CsRbNaYCl₆ (F4̄3m) | MACE-MPA-0 (machine-learned potential) | unit cell volume 1277 Å³ | number of formula units Z 4 | volume per atom 31.92 Å³
Zr8B5AsN4 (P63/mmc) | DFT (PBEsol) | unit cell volume 441.0 Å³ | number of formula units Z 2
FeGa₃ (P4₂/mnm) | r2SCAN meta-GGA | unit cell volume 248.5 Å³ | number of formula units Z 4
Hg₃Zn₄Se₇ (P6₃) | r2SCAN meta-GGA | unit cell volume (28 atoms) 711.5 Å³
Ca2NbO3 (C2/m) | HSEsol | unit cell volume (12 atoms) 143.0 Å³
La₂NS (R3̄m) | r2SCAN meta-GGA | unit cell volume (hexagonal axes) 523.9 Å³ | number of formula units Z 6 | volume per atom 21.83 Å³
Y4W2Si3C3 (C2/c) | r2SCAN meta-GGA | unit cell volume (48 atoms) 801.1 Å³
half-Heusler YPdBi | r2SCAN meta-GGA | unit cell volume (Z = 4) 298.9 Å³
RbZn2BO3H2 (R32) | SevenNet-0 (machine-learned potential) (remark: doubtful: it relaxed to a cell whose proportions differ from the given one's by over 8%) | unit cell volume (hexagonal axes) 469.5 Å³ | number of atoms in the cell 27 | volume per atom 17.39 Å³
rhombohedral Ba₂BiSbO₆ | r2SCAN meta-GGA | unit cell volume (hexagonal axes) 471.6 Å³ | number of formula units Z 3
AlB₂P₃ (Cmc2₁) | DFT-LDA | unit cell volume 331.9 Å³ | number of formula units Z 4 | volume per atom 13.83 Å³
In₅P₄Sb (I4̄m2) | N12 | unit cell volume 533.8 Å³ | number of atoms in the cell 20
MgZn₇O₈ (Cm) | HSE06 hybrid DFT | unit cell volume (32 atoms) 381.4 Å³
BT8 Si | DFT (PBE) | unit cell volume (16 atoms) 290.9 Å³
Bi2TeSe2 (C2/m) | BEEF-vdW | unit cell volume 676.6 Å³ | number of formula units Z 4 | volume per atom 33.83 Å³
BeP2N4 (Fd-3m) | HSE06 hybrid DFT | unit cell volume 417.8 Å³ | number of atoms in the cell 56 | volume per atom 7.460 Å³